DFT results

Sc2Pd2CuAu (space group Amm2)
functional: r2SCAN
unit-cell volume (12 atoms): 201.5 Å³

RbKNaP (space group P63mc)
functional: PBEsol
unit-cell volume (8 atoms): 251.5 Å³

ZnAl4As4S (space group R3m)
functional: PBEsol
unit-cell volume (hexagonal axes): 665.2 Å³
number of formula units Z: 3

AgTaSb2S6 (space group R-3m)
functional: r²SCAN+rVV10
unit-cell volume (hexagonal axes): 814.2 Å³
number of formula units Z: 3

Ni2IrPd (space group R-3m)
functional: r2SCAN
unit-cell volume (hexagonal axes, Z = 3): 154.4 Å³

farringtonite Mg3(PO4)2 (space group P21/c)
functional: r2SCAN
unit-cell volume (26 atoms): 316.7 Å³

Sn2Se (space group P63/mmc)
functional: PBEsol
unit-cell volume: 153.4 Å³
number of atoms in the cell: 6
volume per atom: 25.57 Å³

LiIrS2 (space group P-3m1)
functional: r2SCAN
unit-cell volume: 63.43 Å³
number of atoms in the cell: 4
volume per atom: 15.86 Å³

ordered Cd0.25Hg0.75Te (space group Pmn21)
functional: PET-OMAD-S (machine-learned potential)
unit-cell volume: 552.3 Å³
number of atoms in the cell: 16

MgLa2CoO6 (space group R-3)
functional: PBEsol
unit-cell volume (hexagonal axes, Z = 3): 337.3 Å³

Zn2Ga2S5 (space group P1)
functional: r2SCAN
unit-cell volume: 375.5 Å³
number of formula units Z: 2

MnPtAgPb (space group F-43m)
functional: LDA
unit-cell volume: 274.3 Å³
number of formula units Z: 4
volume per atom: 17.15 Å³